With r2SCAN+rVV10, we obtain for MgGaBi intermetallic (space group F-43m) a ΔH_f of -0.02 eV atom⁻¹.

Calculations on WSiO4 (space group I41/a) with r2SCAN+U yield a ΔH_f of -2.29 eV atom⁻¹.

With r2SCANh, we obtain for In2AlP3 (indium aluminum phosphide) (space group Imm2) a ΔH_f of -0.52 eV atom⁻¹.

Calculations on Al4AsSb3 (space group I-42m) with HSE yield a ΔH_f of -0.36 eV atom⁻¹.

With LDA, we obtain for NbPd3Zn2 intermetallic (space group P4/mmm) (remark: doubtful: it includes the strain energy of another functional's geometry) a ΔH_f of -0.50 eV atom⁻¹.

With PET-OMat-S (machine-learned potential), we obtain for MoNi2Zn (space group P4/mmm) a ΔH_f of -0.15 eV atom⁻¹.

Calculations on SrCuF6 (space group R-3m) with WC (remark: doubtful: it includes the strain energy of another functional's geometry) yield a ΔH_f of -2.24 eV atom⁻¹.

With LDA, we obtain for Ag8Pb (space group I4/mmm) a ΔH_f of 0.04 eV atom⁻¹.

Calculations on Ga33O47 (gallium oxide) (space group Pm) with r²SCAN yield a ΔH_f of -2.02 eV atom⁻¹.

With revPBE, we obtain for Sn2Ta2O7 (space group Fd-3m) a ΔH_f of -2.06 eV atom⁻¹.

Calculations on C15 ZrCr2 with OFR2 yield a ΔH_f of 0.01 eV atom⁻¹.

Calculations on Sr5Sb3 (strontium antimonide) (space group P63/mcm) with r2SCAN+rVV10 yield a ΔH_f of -1.22 eV atom⁻¹.